First-principles data

PBEsol+DMFT predicts that NbCoP (Pnma) has an electronic specific heat coefficient of 6.852 mJ/(mol K²). PBEsol+DMFT gives a (11-20) film of NiAuIn2 (about 8 Å thick) an electronic specific heat coefficient of 4.260 mJ/(mol K²). PBEsol+DMFT gives Zr2Co2Ag (Immm) (-1.5% biaxial strain in the (001) plane) an electronic specific heat coefficient of 12.310 mJ/(mol K²). PBEsol+DMFT gives IrCo4Ni (P3m1) an electronic specific heat coefficient of 76.14 mJ/(mol K²). PBEsol+DMFT predicts that Fe7Cr6 (R-3m) has an electronic specific heat coefficient of 76.99 mJ/(mol K²). PBEsol+DMFT predicts that TiSiP (P4/nmm) (+0.5% uniaxial strain along [110]) has an electronic specific heat coefficient of 2.727 mJ/(mol K²). PBEsol+DMFT predicts that NbVN2 (Imm2) (-1.2% uniaxial strain along [001]) has an electronic specific heat coefficient of 0.888 mJ/(mol K²). PBEsol+DMFT predicts that Heusler VCo2Ga has an electronic specific heat coefficient of 36.992 mJ/(mol K²). PBEsol+DMFT gives VRu2 (Immm) (-1.6% biaxial strain in the (100) plane) an electronic specific heat coefficient of 12.366 mJ/(mol K²). PBEsol+DMFT gives MgPt4Ni2Pd2 (Imm2) an electronic specific heat coefficient of 39.627 mJ/(mol K²). PBEsol+DMFT gives Cd2LaRh (Cmcm) (+3% uniaxial strain along [010], other dimensions held) an electronic specific heat coefficient of 5.880 mJ/(mol K²). PBEsol+DMFT gives TiB (P2_1/m) an electronic specific heat coefficient of 2.690 mJ/(mol K²). Experimentally, TiB (Pnma) has a Sommerfeld coefficient of 2.96 mJ/(mol K²). PBEsol+DMFT predicts that MoPO5 (C2/c) (at 4 GPa) has an electronic specific heat coefficient of 28.665 mJ/(mol K²). PBEsol+DMFT gives the (001) surface of MoCoNi2 (Cmcm) (4.1 Å film) an electronic specific heat coefficient of 5.072 mJ/(mol K²). PBEsol+DMFT gives ZnNi5 (Cmmm) (-3% uniaxial strain along [100]) an electronic specific heat coefficient of 61.38 mJ/(mol K²). PBEsol+DMFT predicts that La2Pd2PBiO2 (P4mm) (at 5 GPa) has an electronic specific heat coefficient of 7.616 mJ/(mol K²). PBEsol+DMFT gives Ni4MgIn5Sn2 (P-42m) an electronic specific heat coefficient of 14.27 mJ/(mol K²). PBEsol+DMFT predicts that Ti4Te5S3 (Cm) has an electronic specific heat coefficient of 11.58 mJ/(mol K²). PBEsol+DMFT gives TiTa2Al2 (P4/mbm) an electronic specific heat coefficient of 8.125 mJ/(mol K²). PBEsol+DMFT predicts that LaMoN2 (P4/mmm) has an electronic specific heat coefficient of 3.640 mJ/(mol K²). PBEsol+DMFT gives NbCo (Pmma) an electronic specific heat coefficient of 6.216 mJ/(mol K²). PBEsol+DMFT gives Co2Ag3Ni3 (Amm2) an electronic specific heat coefficient of 137.76 mJ/(mol K²). PBEsol+DMFT gives the MnAl2Ge(001) surface (Cmcm) (15.7 Å film) an electronic specific heat coefficient of 10.188 mJ/(mol K²). PBEsol+DMFT gives Y2Co4Si3P (P4mm) (+2% uniaxial strain along [110]) an electronic specific heat coefficient of 29.32 mJ/(mol K²). PBEsol+DMFT predicts that PrNi5 (P6/mmm) (+1.6% biaxial strain in the (0001) plane) has an electronic specific heat coefficient of 37.662 mJ/(mol K²). When unstrained PrNi5 (hexagonal, P6/mmm) is measured, the Sommerfeld coefficient is 40.02 mJ/(mol K²). PBEsol+DMFT predicts that ZrMo3Se8 (R-3m) has an electronic specific heat coefficient of 23.89 mJ/(mol K²). PBEsol+DMFT gives Mn3Ge (P63/mmc) (at 4 GPa) an electronic specific heat coefficient of 68.60 mJ/(mol K²). Experiment gives Mn3Ge (phase not stated) at ambient pressure a Sommerfeld coefficient of 22.48 mJ/(mol K²) (single crystal, fit over 2-15 K, low-temperature specific heat). PBEsol+DMFT gives PtSn2V2S10 (P-3m1) an electronic specific heat coefficient of 71.85 mJ/(mol K²). PBEsol+DMFT predicts that NbO (P4/nmm) has an electronic specific heat coefficient of 4.130 mJ/(mol K²). As measured, NbO (ordered defect NaCl, Pm-3m) has a Sommerfeld coefficient of 2.48 mJ/(mol K²). PBEsol+DMFT gives 1T''-VTe2 (+3.6% shear strain between [100] and [010]) an electronic specific heat coefficient of 9.411 mJ/(mol K²). PBEsol+DMFT predicts that ordered Zr0.5Ti0.5AsSe (Imm2) has an electronic specific heat coefficient of 0.945 mJ/(mol K²). PBEsol+DMFT predicts that TaTiAl6 (Cmme) (at 8 GPa) has an electronic specific heat coefficient of 5.896 mJ/(mol K²).